Calculated properties

r2SCAN meta-GGA run on scheelite-type gadolinium vanadate, (101) surface plane, Gd-terminated, with O beneath finished: surface energy per unit area = 1.06 J/m²
HSE06 hybrid DFT run on LuRuIrGa2 (I-4m2) finished: density of states within about 0.2 eV of the Fermi energy = 0.168 states/eV per atom, G_VRH = 21.84 GPa, Young's modulus (Voigt–Reuss–Hill average) = 62.27 GPa, elastic stiffness coefficient c11 = 239.8 GPa, elastic stiffness coefficient c12 = 86.44 GPa, elastic stiffness coefficient c13 = 100.9 GPa